DFT results

Task: estimate the r2SCAN+DMFT at 600 K with a fixed double counting result for Fe$_{7}$B$_{3}$ (space group P6$_{3}$mc, #186) (double counting: fixed, bands: r2scan, kelvin: 600).
Answer: proportion of states on the magnetic ions at the poorer edge of the DMFT band gap, defined as 0 if the gap is absent or set by a broad band 0.00 %

Task: estimate the PBEsol+DMFT at 600 K with a fixed double counting result for MnVC (space group Pmn2$_{1}$, #31) (double counting: fixed, bands: pbesol, kelvin: 600).
Answer: proportion of states on the magnetic ions at the poorer edge of the DMFT band gap, defined as 0 if the gap is absent or set by a broad band 0.00 %

Q: What does r2SCAN+DMFT at 600 K with a fixed double counting give for Be$_{8}$Co$_{2}$MgSi (space group P$\bar{4}$m2, #115) (double counting: fixed, bands: r2scan, kelvin: 600)?
A: The proportion of states on the magnetic ions at the poorer edge of the DMFT band gap, defined as 0 if the gap is absent or set by a broad band is 0.00 %.

Q: What does r2SCAN+DMFT at 600 K with a fixed double counting give for TiTa2Fe4IrSn3 (space group I-4m2) (double counting: fixed, bands: r2scan, kelvin: 600)?
A: The proportion of states on the magnetic ions at the poorer edge of the DMFT band gap, defined as 0 if the gap is absent or set by a broad band is 0.00 %.

Task: estimate the r2SCAN+DMFT at 600 K with a fixed double counting result for Sn$_{4}$Rh$_{3}$Fe$_{4}$Ti$_{4}$ (space group P$\bar{4}$3m, #215) (double counting: fixed, bands: r2scan, kelvin: 600).
Answer: proportion of states on the magnetic ions at the poorer edge of the DMFT band gap, defined as 0 if the gap is absent or set by a broad band 0.00 %

Task: estimate the r2SCAN+DMFT at 600 K result for NaCu2O4 (space group I41/a) (double counting: following, bands: r2scan, kelvin: 600).
Answer: proportion of states on the magnetic ions at the poorer edge of the DMFT band gap, defined as 0 if the gap is absent or set by a broad band 0.00 %

Q: What does r2SCAN+DMFT at 600 K with a fixed double counting give for Ga$_{4}$Co$_{9}$Nd (space group I4/mcm, #140) (remark: 4f levels left out; 4f moments left out)?
A: The proportion of states on the magnetic ions at the poorer edge of the DMFT band gap, defined as 0 if the gap is absent or set by a broad band is 0.00 % and the DMFT average long-lived local moment per Co atom is 0.41 μB.

Q: What does r2SCAN+DMFT at 600 K give for V$_{2}$NbO$_{6}$ (space group P1, #1)?
A: The proportion of states on the magnetic ions at the poorer edge of the DMFT band gap, defined as 0 if the gap is absent or set by a broad band is 45 %.

Task: estimate the r2SCAN+DMFT at 600 K with a fixed double counting result for Sc2Mn3Si (space group C2) (double counting: fixed, kelvin: 600).
Answer: proportion of states on the magnetic ions at the poorer edge of the DMFT band gap, defined as 0 if the gap is absent or set by a broad band 0.00 %

Q: What does r2SCAN+DMFT at 600 K with a fixed double counting give for Al$_{2}$Fe$_{3}$ (space group R$\bar{3}$m, #166)?
A: The proportion of states on the magnetic ions at the poorer edge of the DMFT band gap, defined as 0 if the gap is absent or set by a broad band is 0.00 %.

Q: What does r2SCAN+DMFT at 600 K with a fixed double counting give for Nd2Fe15Al2 (space group R-3m) (remark: 4f levels left out; 4f moments left out)?
A: The proportion of states on the magnetic ions at the poorer edge of the DMFT band gap, defined as 0 if the gap is absent or set by a broad band is 0.00 % and the DMFT average long-lived local moment per Fe atom is 1.35 μB.

Q: What does PBEsol+DMFT at 600 K with a fixed double counting give for NbMn2C2 (space group R-3m) (double counting: fixed, bands: pbesol, kelvin: 600)?
A: The proportion of states on the magnetic ions at the poorer edge of the DMFT band gap, defined as 0 if the gap is absent or set by a broad band is 0.00 %.